First-principles data

Within r2SCAN meta-GGA, palladium silver arsenide (Pd₇AgAs₂) in I4/mmm is found to have a states at the Fermi level of 0.45 per eV per atom.
BaCaO₉P₂V in P2₁/c (for T = 300 K) was studied in r2SCAN+U, where its cubic forces at classical thermal displacements percent of harmonic equals 14, its four phonon percent of heat carrying phonons scattering equals 11 and its tunnelling percent of conductivity equals 33.
Holes in the valence band of scandium iridium carbide (Sc₃IrC₄) in C2/m was studied in r2SCAN + spin-orbit coupling (remark: The undoped crystal's own electrons and holes change the coefficient by 10 μV/K or more up to 10²¹ per cm³ at 300 K, up to 10²¹ at 600 K and up to 10²¹ at 900 K, and the second set's often at heavier doping and lower temperature too. Those values hang on the overlap, and on giving electrons and holes the same relaxation time. r2SCAN can close a real gap), where its highest power factor over relaxation time (300 K) equals 7.0 ×10¹⁰ W/(m K² s), its highest power factor over relaxation time (600 K) equals 12 ×10¹⁰ W/(m K² s) and its highest power factor over relaxation time (900 K) equals 12 ×10¹⁰ W/(m K² s).
Mg3Mn2FePt6 in Cmmm was studied in GGA-PBEsol (remark: not the ground state; doubtful: it relaxed to a cell whose proportions differ from the given one's by over 8%), where its energy of mixing from MgFePt2 and MgMnPt2 in the P4/mmm structure equals 11.77 meV/atom, its Poisson's ratio (Hill average) equals 0.303, its longitudinal speed of sound in a polycrystal equals 4.370 km/s, its transverse speed of sound in a polycrystal equals 2.322 km/s and its elastic Debye temperature equals 315.1 K.
Within MACE-MPA-0 (machine-learned potential), Mg3Ag2Ga9 in C2/m is found to have a bulk modulus of 51 GPa.
Within r2SCAN meta-GGA, PtAu5 in Cmmm is found to have an electrons per atom (filled shells, Pt 5d) of 9.2, a band centre from the Fermi level (filled shells, Pt 5d) of -2.47 eV, an electrons per atom (filled shells, Au 5d) of 9.7 and a band centre from the Fermi level (filled shells, Au 5d) of -4.23 eV.
Within HSE06 hybrid DFT, BrCoO₆Sr in P312 (in the SrCoO₆I lattice) is found to have a lowest optical phonon at the zone centre (negative if imaginary) of 111.2 cm⁻¹.
Cd4BeSe5 in I-4 was studied in r2SCAN meta-GGA, where its powder d equals 19.8 pm/V, its largest d with pump and harmonic polarised alike equals 27.1 pm/V and its Miller ratio equals 0.128 pm/V.
Within HSE06 hybrid DFT, N at an interstitial site adjacent to Ta substituting for Hf in monoclinic HfO₂ (remark: Ta_Hf–N_i can rearrange into a lower defect; N_i(-3) can rearrange into a lower defect; the host may rearrange around N_i(-3); N_i can rearrange into a lower defect) is found to have a binding energy (positive if they attract) (Ta_Hf(0) + N_i(-3) → Ta_Hf–N_i(-3)) of 0.36 eV and a binding energy (positive if they attract) (Ta_Hf(-1) + N_i(-3) → Ta_Hf–N_i(-4)) of -0.11 eV.
Within r2SCAN meta-GGA, PtInAl intermetallic in Pnma is found to have a nearest neighbours (Pt–Al) of 2.53 Å and a nearest neighbours (Pt–In) of 2.83 Å.
Within GGA-PBEsol, Al₂GaP₂Sb in I4̄m2 is found to have a lowest optical phonon at the zone centre (negative if imaginary) of 70.44 cm⁻¹.
Within PET-OMat-S (machine-learned potential), high-pressure clinoenstatite (MgO₃Si) is found to have a lowest optical phonon at the zone centre (negative if imaginary) of 147.8 cm⁻¹.